Simulation summary

Compound, Symmetry, Method, Cell volume [Å³], Number of formula units Z
Pb2S, "P4/nmm, tetragonal", r2SCAN+rVV10, 2166, 26